DFT results

We ran r2SCAN+rVV10 on Cu3Ga2Sb3 [P3] and found that its unit cell volume is 1748 Å³ and its number of atoms in the cell is 80. When ReCo3Al4 [R-3m] is calculated with r²SCAN, the unit cell volume (hexagonal axes) is 290.6 Å³ and the number of formula units Z is 3.